Simulation summary

With PBEsol+DMFT, we obtain for SrNiSn2Ge (space group I4mm, tetragonal) an electronic specific heat coefficient of 3.585 mJ/(mol K²).
With PBEsol+DMFT, we obtain for Ni8SnAs2 (space group P-1, triclinic) an electronic specific heat coefficient of 21.01 mJ/(mol K²).